Calculated properties

Calculations on Mn3Al in P21 (double counting: fixed, kelvin: 600) with PBEsol+DMFT at 600 K with a fixed double counting yield a magnetic ions' share of the states at the poorer edge of the gap by DMFT, taken as 0 if there is no gap or a wide band sets it of 0.0 %.

Calculations on YBiTe in P4/nmm (wavelength: 633, thickness: 10) with PBE yield a least plasma energy over polarisations of 1.21 eV, a reflectance at 633 nm of 36 %, a plasmonic quality −ε1/ε2 at 633 nm of 0.00, a lightness L* of 70, a redness a* of -4 and a yellowness b* of -6.

Calculations on HfNbGe2 in P4/mmm with PBEsol yield a phonon-limited resistivity at 300 K of 61.8 μΩ cm.

With a learned potential, on a structure that the potential relaxed and DFT didn't, we obtain for CaY2ZrO6 in R3 a volume by a learned potential, on a structure that it relaxed and DFT didn't of 13.92 Å³ per atom, a formation energy by a learned potential, on a structure that it relaxed and DFT didn't of -3.784 eV per atom and an energy above rivals by a learned potential, on a structure that it relaxed and DFT didn't of 45 meV per atom.

In the lab, Pd4Se (P-421c) shows a density of 10.74 g/cm³ (pycnometry). Calculations on Pd4Se in P-421c with PBE yield a density of 10.37 g/cm³, an energy above competing phases of -12 meV/atom, a cohesive energy of 3.65 eV/atom and a states at Fermi level of 0.48 per eV per atom.

Calculations on a 2D sheet of PtSe2 with HSE06 yield a computed band gap of 1.96 eV.

Calculations on Sc2MgHf6 in C2/m with r2SCAN yield a density of 9.70 g/cm³, an energy above competing phases of 45 meV/atom, a cohesive energy of 5.29 eV/atom and a states at Fermi level of 0.76 per eV per atom.

With r2SCAN, we obtain for WMnB2 in Amm2 a density of 11.30 g/cm³, an energy above competing phases of -11 meV/atom, a cohesive energy of 6.33 eV/atom and a states at Fermi level of 0.20 per eV per atom.

Calculations on ScMgPt2 in Fm-3m (wavelength: 633, thickness: 10) with PBEsol, for the best-conducting or the mean polarisation (remark: above a zero of ε1 at 2.69 eV that is too damped to count) yield an energy of the lowest plasmon for the best-conducting or the mean polarisation of 11.38 eV.

Calculations on SrGe(BO3)2 in P21/c with r2SCAN yield a density of 4.25 g/cm³, an energy above competing phases of 67 meV/atom and a cohesive energy of 6.05 eV/atom.

Calculations on ThIrSi in P-6m2 with r2SCAN yield a density of 11.96 g/cm³, an energy above competing phases of 73 meV/atom, a cohesive energy of 6.94 eV/atom and a states at Fermi level of 0.95 per eV per atom.

Calculations on Al2Mo in P4/mmm with EAM (force field) yield a volume of 22.0 Å³/atom.

Calculations on Cs2AgYCl6 in Fm-3m with PBEsol yield a density of 3.79 g/cm³.

With HSE06@PBE, we obtain for Li5AgTe3 in P-62m a computed band gap of 0.83 eV.

With r2SCAN, we obtain for Zn3In2O6 in R3m (remark: without LO-TO splitting) a top optical phonon of 714 cm-1.

With PBEsol, we obtain for K2PdCl4 in P4/mmm (remark: doubtful) a hole mass (harmonic mean over directions) of 2.651 m_e.